Computed values

Within r2SCAN with spin-orbit coupling, self-consistent, Fe5SiB2 (space group No. 140) is found to have a self-consistent r2SCAN magnetocrystalline anisotropy constant K of -0.44 MJ/m³ and a magnetocrystalline anisotropy energy per magnetic site in r2SCAN with self-consistent spin-orbit coupling of -0.044 meV.